{"compound": "AsS2", "space_group": "P21", "system": "(11-1) facet, top layer S, then AsS and 2 S, from the bulk band edges", "method": "HSE06 hybrid DFT", "VBM depth below vacuum [eV]": 6.1}